Simulation summary

Ag2ZnPtS4 (P2/c) | r2SCAN+rVV10 | cell volume V (Z = 2) 311.7 Å³